melt-quenched amorphous Se-As-Ge (32 at.% As and 32 at.% Ge, balance Se); r2SCAN+rVV10 (remark: a learned potential made the glass); mean Born effective charge (BEC) on arsenic atoms 0.00 e; mean Born effective charge (BEC) on germanium atoms 1.92 e; mean Born effective charge (BEC) on selenium atoms -1.70 e
a-TiO2-HfO2-Ta2O5 (molar ratio 64.6:31.2:4.2); r2SCAN+rVV10 (remark: a learned potential made the glass); mean Born effective charge (BEC) on hafnium atoms 5.34 e; mean Born effective charge (BEC) on oxygen atoms -2.57 e; mean Born effective charge (BEC) on tantalum atoms 6.37 e; mean Born effective charge (BEC) on titanium atoms 5.09 e
amorphous Ti50Zr36Si14 oxide; r2SCAN+rVV10 (remark: a learned potential made the glass); mean Born effective charge (BEC) on oxygen atoms -2.47 e; mean Born effective charge (BEC) on silicon atoms 3.89 e; mean Born effective charge (BEC) on titanium atoms 4.94 e; mean Born effective charge (BEC) on zirconium atoms 5.37 e
melt-quenched amorphous niobium tantalum titanium oxide (Nb$_{0.43}$Ta$_{0.3}$Ti$_{0.27}$O$_{2.365}$); r2SCAN+rVV10 (remark: a learned potential made the glass); mean Born effective charge (BEC) on niobium atoms 6.18 e; mean Born effective charge (BEC) on oxygen atoms -2.52 e; mean Born effective charge (BEC) on tantalum atoms 6.51 e; mean Born effective charge (BEC) on titanium atoms 5.13 e
amorphous Hf56La44 oxide; r2SCAN+rVV10 (remark: a learned potential made the glass); mean Born effective charge (BEC) on hafnium atoms 4.78 e; mean Born effective charge (BEC) on lanthanum atoms 4.20 e; mean Born effective charge (BEC) on oxygen atoms -2.54 e
melt-quenched amorphous LaHfON (37.1 at.% La, 3.2 at.% Hf, 54.9 at.% O and 4.8 at.% N); r2SCAN+rVV10 (remark: a learned potential made the glass); mean Born effective charge (BEC) on hafnium atoms 4.59 e; mean Born effective charge (BEC) on lanthanum atoms 4.05 e; mean Born effective charge (BEC) on nitrogen atoms -3.33 e; mean Born effective charge (BEC) on oxygen atoms -2.71 e
amorphous Si52La35Al13 oxide; r2SCAN+rVV10 (remark: a learned potential made the glass); mean Born effective charge (BEC) on aluminum atoms 2.76 e; mean Born effective charge (BEC) on lanthanum atoms 3.98 e; mean Born effective charge (BEC) on oxygen atoms -1.94 e; mean Born effective charge (BEC) on silicon atoms 3.21 e
melt-quenched amorphous (Zr$_{0.53}$Ti$_{0.47}$)O$_{2}$; r2SCAN+rVV10 (remark: a learned potential made the glass); mean Born effective charge (BEC) on oxygen atoms -2.58 e; mean Born effective charge (BEC) on titanium atoms 4.96 e; mean Born effective charge (BEC) on zirconium atoms 5.36 e
melt-quenched amorphous AlSiLaON (18.8 at.% Al, 13 at.% Si, 6.5 at.% La, 56.7 at.% O and 4.9 at.% N); r2SCAN+rVV10 (remark: a learned potential made the glass); mean Born effective charge (BEC) on aluminum atoms 2.75 e; mean Born effective charge (BEC) on lanthanum atoms 3.93 e; mean Born effective charge (BEC) on nitrogen atoms -2.17 e; mean Born effective charge (BEC) on oxygen atoms -1.90 e; mean Born effective charge (BEC) on silicon atoms 3.14 e
amorphous Ge14Te50Se36; r2SCAN+rVV10 (remark: a learned potential made the glass; the alloy has partly unmixed); mean Born effective charge (BEC) on germanium atoms 2.55 e; mean Born effective charge (BEC) on selenium atoms -1.30 e; mean Born effective charge (BEC) on tellurium atoms 0.23 e